First-principles data

According to r2SCAN+U, SrMg<sub>14</sub>FeSi<sub>8</sub>O<sub>32</sub> (space group P-1, no. 2) (remark: the magnetic order is undecided) has a magnetic moment of 4.00 μB per formula unit.
At the vdW-DF2 level, tetragonal Rh<sub>2</sub>CoSb shows a magnetic moment of 1.94 μB per formula unit.
According to r2SCAN, Mo<sub>3</sub>C<sub>2</sub> (space group Pnma, no. 62) has a magnetic moment of 0.00 μB per formula unit.
According to r2SCAN, Ca2YAu3 (space group Cmmm) has a magnetic moment of 0.00 μB per formula unit.